Computed values

With r2SCAN+D4, we obtain for Ba2B6O9(OH)4 [P21] a unit cell volume of 490.5 Å³ and a number of formula units Z of 2. With MACE-MPA-0+D3(BJ) (machine-learned potential), we obtain for HfZr2TiO8 [Pm] a cell volume V of 244.1 Å³ and a number of formula units Z of 1. With HSEsol, we obtain for zinc tin trioxide (ZnSnO3) [R32] a conventional cell volume (hexagonal axes) of 332.3 Å³ and a number of formula units Z of 6. With DFT-PBEsol, we obtain for Ga2InAlSb4 [P3m1] a conventional cell volume of 242.1 Å³, a number of atoms in the cell of 8 and a volume per atom of 30.27 Å³.